Computed values

* LaPt$_{2}$Zn in R$\bar{3}$m, rhombohedral: DFT-r2SCAN EFG tensor eigenvalue V$_{zz}$ for La -8.86 ×10²¹ V/m², EFG asymmetry parameter η at the La site 0.00, abs(C$_{Q}$) for La 44.1 MHz, highest zero-field quadrupole resonance frequency of the La nuclei 9.46 MHz, EFG tensor eigenvalue V$_{zz}$ for Zn 7.30 ×10²¹ V/m², EFG asymmetry parameter η at the Zn site 0.00
* KNaY$_{2}$Cl$_{8}$ in P2/m, monoclinic: r2SCAN+rVV10 EFG tensor eigenvalue V$_{zz}$ for K 1.32 ×10²¹ V/m², EFG asymmetry parameter η at the K site 0.09, abs(C$_{Q}$) for K 1.92 MHz, highest zero-field quadrupole resonance frequency of the K nuclei 0.962 MHz, EFG tensor eigenvalue V$_{zz}$ for Na 0.83 ×10²¹ V/m², EFG asymmetry parameter η at the Na site 0.63
* CdZn$_{2}$F$_{6}$ in C2/m, monoclinic: DFT-r2SCAN EFG tensor eigenvalue V$_{zz}$ for Cd 8.88 ×10²¹ V/m², EFG asymmetry parameter η at the Cd site 0.00, EFG tensor eigenvalue V$_{zz}$ for Zn 2.63 ×10²¹ V/m², EFG asymmetry parameter η at the Zn site 0.10, abs(C$_{Q}$) for Zn 7.77 MHz, highest zero-field quadrupole resonance frequency of the Zn nuclei 2.33 MHz
* Mg$_{2}$NiI$_{6}$ in P$\bar{3}$1m, trigonal: r2SCAN+U+rVV10 EFG tensor eigenvalue V$_{zz}$ for Mg 0.067 ×10²¹ V/m², EFG asymmetry parameter η at the Mg site 0.00, abs(C$_{Q}$) for Mg 0.322 MHz, highest zero-field quadrupole resonance frequency of the Mg nuclei 0.097 MHz, EFG tensor eigenvalue V$_{zz}$ for Ni 0.124 ×10²¹ V/m², EFG asymmetry parameter η at the Ni site 0.00
* Cs$_{2}$Zn$_{3}$SiAs$_{4}$ in C222, orthorhombic: r2SCAN+rVV10 EFG tensor eigenvalue V$_{zz}$ for Cs -6.20 ×10²¹ V/m², EFG asymmetry parameter η at the Cs site 0.22, abs(C$_{Q}$) for Cs 0.514 MHz, highest zero-field quadrupole resonance frequency of the Cs nuclei 0.110 MHz, EFG tensor eigenvalue V$_{zz}$ for Si -1.09 ×10²¹ V/m², EFG asymmetry parameter η at the Si site 0.01
* SrRh2SnP in P4/nmm: DFT-r2SCAN EFG tensor eigenvalue V$_{zz}$ for Sr 3.39 ×10²¹ V/m², EFG asymmetry parameter η at the Sr site 0.00, abs(C$_{Q}$) for Sr 25.0 MHz, highest zero-field quadrupole resonance frequency of the Sr nuclei 4.16 MHz, EFG tensor eigenvalue V$_{zz}$ for Sn -13.1 ×10²¹ V/m², EFG asymmetry parameter η at the Sn site 0.00
* perovskite MnVO3 in Pnma: r2SCAN+U EFG tensor eigenvalue V$_{zz}$ for Mn -3.70 ×10²¹ V/m², EFG asymmetry parameter η at the Mn site 0.69, abs(C$_{Q}$) for Mn 29.5 MHz, highest zero-field quadrupole resonance frequency of the Mn nuclei 8.22 MHz, EFG tensor eigenvalue V$_{zz}$ for V -2.86 ×10²¹ V/m², EFG asymmetry parameter η at the V site 0.82
* NiAuZn$_{2}$ in I4/mmm, tetragonal: DFT-r2SCAN EFG tensor eigenvalue V$_{zz}$ for Ni 0.85 ×10²¹ V/m², EFG asymmetry parameter η at the Ni site 0.00, abs(C$_{Q}$) for Ni 3.32 MHz, highest zero-field quadrupole resonance frequency of the Ni nuclei 1.66 MHz, EFG tensor eigenvalue V$_{zz}$ for Zn -2.34 ×10²¹ V/m², EFG asymmetry parameter η at the Zn site 0.00